DFT results

Calculations on Fe5Al3O12 in P1, No. 1 with DFT (PBE) yield a unit cell volume (20 atoms) of 194.6 Å³ and a volume per atom of 9.730 Å³. Calculations on ordered Cs0.5Na0.5Co2As2 in Amm2, No. 38 with DFT (r2SCAN) yield a conventional cell volume of 393.4 Å³ and a number of atoms in the cell of 20. Calculations on SrNi2As2 in P4/nmm, No. 129 with MACE-MPA-0 (machine-learned potential) yield a unit-cell volume (Z = 2) of 176.0 Å³ and a volume per atom of 17.60 Å³. With optB88-vdW, we obtain for CsGaSbH in P3m1 a cell volume of 116.2 Å³, a number of atoms in the cell of 4 and a volume per atom of 29.06 Å³. Calculations on HfRhPtAl in I-4m2 with DFT (PBEsol) yield a unit-cell volume (Z = 2) of 124.2 Å³. With DFT (PBEsol), we obtain for Cu4Zn4Al in I4/mmm, No. 139 a unit cell volume of 228.8 Å³, a number of formula units Z of 2 and a volume per atom of 12.71 Å³. Calculations on Pb5S4Te in I4/m, No. 87 with DFT (PBEsol) yield a cell volume V of 543.2 Å³, a number of formula units Z of 2 and a volume per atom of 27.16 Å³. Calculations on potassium trichlorostannate in Pnma, No. 62 with r2SCAN+rVV10 yield a volume of the unit cell of 550.6 Å³, a number of formula units Z of 4 and a volume per atom of 27.53 Å³.